DFT results

## C12H26Cl4N2O2Pt (#2)
r²SCAN+rVV10 results
elastic constant C44: 3.0 GPa
elastic constant C55: 3.9 GPa
elastic constant C66: 6.0 GPa
elastic constant C14: -0.2 GPa
elastic constant C15: -0.6 GPa
elastic constant C16: 0.8 GPa

## Na3B20 (#65)
r²SCAN results
one-dimensional rms displacement of Na atoms at 298 K: 0.122 Å
one-dimensional rms displacement of B atoms at 298 K: 0.066 Å

## CsCeP2S6 (P21/c)
HSE results
theoretical energy band gap: 3.9 eV

## cupric selenate (#20)
r²SCAN results
theoretical min. direct gap: 1.33 eV

## SrPdZrTe3 (#11)
r²SCAN+rVV10 results
density of states at the Fermi level: 0.10 per eV per atom

## Mg2InPN4 (#31), point defect Mg(In)
HSE results
remark: further charges may be stable
(0/-1) defect level above the top of the valence band: 0.48 eV
(0/-1) defect level below the bottom of the conduction band: 2.73 eV

## 4H hexagonal metallic silver, uniaxially strained by +2% along [11-20], zero transverse strain
MACE-MPA-0 (machine-learned potential) results
energy relative to the unstrained structure: 2.426 meV per atom
uniaxial stress (+ tensile, − compressive): 2.049 GPa

## FrAg2AuS2 (#12)
r²SCAN+rVV10 results
n(Ag 4d) per atom summed over filled states: 9.8
silver 4d band centre (filled states only, valence band top at zero): -3.89 eV
n(Au 5d) per atom summed over filled states: 9.6
gold 5d band centre (filled states only, valence band top at zero): -3.56 eV
n(S 3p) per atom summed over filled states: 4.8
sulfur 3p band centre (filled states only, valence band top at zero): -2.88 eV

## HgZn3SSe3 (P1), Cl substituting for Se (next to 4 Zn), 1 in 12
HSE results
theoretical maximum bandgap in the neighbourhood of the Fermi energy: 1.360 eV
theoretical electronic gap between occupied and empty levels: 0.000 eV

## P-3m1 CaMg2Bi2(0001)/C2/c Nb2O5(100) interface
r²SCAN+rVV10 results
interfacial work of separation: 0.862 J m⁻²
d_min (film–substrate): 2.01 Å

## TaRu7 (P-6m2)
r²SCAN results
theoretical energy band gap: 0.0 eV

## Mg5Rh2Au (#55)
r²SCAN results
real part of the relative permittivity at 633 nm: -2.9
ε_2 at 633 nm: 14

## P-3m1 HfTe2(0001) on R-3m ScAlCO(01-12)
r²SCAN+rVV10 results
d_min (film–substrate): 2.87 Å
potential step due to the interface dipole: 1.31 eV

## Na2CaHgSb2 (#26)
r²SCAN+rVV10 results
V/N: 27 Å3/atom

## antiperovskite Ca3SnO (#221), -1.5% axial strain in the [111] direction
GGA-PBEsol results
theoretical energy band gap: 0.0 eV

## Li3CeNp2S6 (#12)
r²SCAN results
theoretical energy band gap: 0.3 eV